MoRuAg (I4mm) by OFR2 => formation energy 0.34 eV per atom
BaRaSe<sub>2</sub> (P4/mmm), 1:1 superlattice by PBEsol => formation energy -1.98 eV per atom
Cs<sub>3</sub>Tl<sub>3</sub>CrBr<sub>8</sub> (C2/m) by r2SCAN+U+rVV10 => formation energy -1.33 eV per atom
SrNi<sub>4</sub>Ge<sub>6</sub> (I-42m) by r²SCAN => formation energy -0.23 eV per atom
CdZn(SCN)4 (I-4) by r²SCAN => formation energy 0.01 eV per atom
LaYAlSi (Amm2) by r²SCAN => formation energy -0.67 eV per atom
Nb6ON (R-3) by r²SCAN => formation energy -0.86 eV per atom
Mo<sub>3</sub>SnS<sub>7</sub>Te (P3m1) by HSE06+D3(BJ) => formation energy -0.69 eV per atom